## La2NiGa10 (I4/mmm)
r²SCAN results
highest phonon energy: 32 meV

## Sr6Rh2Ag (P-31m)
r²SCAN results
permittivity at 633 nm (ε1): -3.9
permittivity at 633 nm (ε2): 10

## Mg4CdS5 (I-4m2), magnesium on the cadmium site
r2SCAN with HSE06 band edges results
unpaired electrons (charge +1): 1
unpaired electrons (charge 0): 0.00

## Ca3Mg8Zn3 (Immm)
r²SCAN results
permittivity at 633 nm (ε1): -17
permittivity at 633 nm (ε2): 9.8

## Co2RuIr (I-4m2)
r2SCAN with spin–orbit coupling results
magnetic anisotropy constant: -7.26 MJ/m³
magnetic anisotropy energy: -1.1 meV per magnetic atom
spin magnetisation: 0.95 T

## CaLaAgF6 (P3)
r²SCAN results
strongest infrared line: 218 cm-1
strongest infrared line's intensity: 717 km/mol
total infrared intensity: 2444 km/mol
highest polar longitudinal frequency: 426 cm-1

## FePd3Pt4 (C2/m)
r²SCAN results
magnetisation: 0.58 T
spin polarisation at Fermi level: -44 %

## Sc8GeAs5 (I-4)
r²SCAN results
site moments (Ge): -0.06 μB

## Hf2TiO6 (C2/c)
r²SCAN results
bulk modulus: 242 GPa

## tetragonal KHF2, promethium dopant on a potassium site
r2SCAN with HSE06 band edges results
remark: 4f levels left out
transition level above valence band (+2/0): 7.29 eV
transition level below conduction band (+2/0): 2.11 eV

## Yb3H8 (P-31m)
HSE06 results
calculated least direct gap: 0.17 eV

## hexagonal Ti2AlN(0001) deposited on cubic SiGe(110)
r2SCAN+rVV10 results
shortest distance across: 2.49 Å
interface dipole: 0.0935 eV

## TaSn4S5Se5 (Cm), 2D form, 2 layers
r2SCAN+D3(BJ) results
mean distance to the nearest neighbour: 2.574 Å
height between the outermost atoms: 9.526 Å
mean spacing of the layers: 6.093 Å

## amorphous TiO2, interstitial Li, mean over sites
r²SCAN results
remark: the same calculation in HSE06 failed its lab check; a learned potential made the glass
transition level above valence band (+1/0): 2.85 eV

## C4H10CuIN2 (C2/m)
HSE06 results
calculated layer band gap: 3.35 eV

## KMgH9C2O10 (P-1)
r²SCAN results
elastic constant (C44): 27.7 GPa
elastic constant (C55): 22.1 GPa
elastic constant (C66): 20.1 GPa
elastic constant (C14): -3.8 GPa
elastic constant (C15): 6.4 GPa
elastic constant (C16): -0.2 GPa